Calculated properties

Crystal  Space group  Method  Result
Ba3 Mg1 O4  Pmmm, No. 47  DFT-PBEsol  volume of the conventional unit cell (Z = 1) 146.6 Å³
Ge1 Si3  R3m, No. 160  DFT-PBEsol  unit cell volume (hexagonal axes) 247.4 Å³; number of formula units Z 3
Hf2 N2 Se1  C2/m, No. 12  r²SCAN+D3(BJ)+SOC  volume of the unit cell 147.9 Å³; number of atoms in the cell 10; volume per atom 14.79 Å³
vanadium(V) oxide  P6/mmm, No. 191  DFT-HSE06  cell volume 115.1 Å³; number of atoms in the cell 7
Al1 N2 Nb3  P6_3/mmc, No. 194  HSEsol  unit cell volume 152.7 Å³; number of formula units Z 2; volume per atom 12.73 Å³
Ga4 N1 P3  R3m, No. 160  PET-OMAD-S (machine-learned potential)  unit-cell volume (hexagonal axes) 427.3 Å³; number of formula units Z 3
As1 C1 Ti2  R-3m, No. 166  DFT (LDA)  unit cell volume (hexagonal axes, Z = 3) 153.3 Å³
cesium lead triiodide  Pm-3m, No. 221  DFT-r2SCAN  volume of the conventional unit cell 254.1 Å³; number of formula units Z 1
Cu3Au-type ZnPt3  -  DFT-PBEsol  unit-cell volume 58.20 Å³; number of formula units Z 1
NaIn5S8  F-43m  DFT-PBEsol  unit-cell volume (Z = 4) 1303 Å³
Ge2 Ru1 V5  P-4m2, No. 115  DFT-PBEsol  unit cell volume (8 atoms) 103.6 Å³
Li5Ir2Ga2  P-3m1  DFT-r2SCAN  cell volume V (18 atoms) 243.0 Å³; volume per atom 13.50 Å³
Ag2 Ba2 Cu2 S1 Se3  Cm, No. 8  DFT-PBEsol  unit-cell volume 454.2 Å³; number of formula units Z 2; volume per atom 22.71 Å³
Al7 Cu8 O16 V1  R-3m, No. 166  B3LYP  volume of the conventional unit cell (hexagonal axes, 96 atoms) 999.4 Å³; volume per atom 10.41 Å³
Cu1 F12 Rb2 Ti2  P-1, No. 2  r²SCAN+U  unit cell volume (34 atoms) 501.8 Å³
Co4 Cu1 Pt5  Cm, No. 8  EAM (force field)  conventional cell volume (Z = 2) 258.7 Å³